Calculated properties

When Pb7Ti12SnO32 [Cm] (wavelength: 450, thickness: 1000, diameter: 30, bias: 2, gap: HSE06, bands: semilocal) is calculated with AMSET (on r2SCAN's bands), the electron mobility (μ_e) in the PD is 9.1 cm2/V·s and the μ_p in the photodiode is 23.1 cm2/V·s.
When BiSc3S6 [P2_1/m] is calculated with AMSET (on r2SCAN's bands), the electron mobility (μ_e) in the PD is 6.0 cm2/V·s and the μ_p in the photodiode is 12.9 cm2/V·s.